First-principles data

compound; space group; functional; calculated slope of the minimum direct gap vs. ln(V/V_0) [eV]; bulk modulus under hydrostatic loading [GPa]
Bi2GeO5; Cmc21; r2SCAN meta-GGA; -2.40; 66.0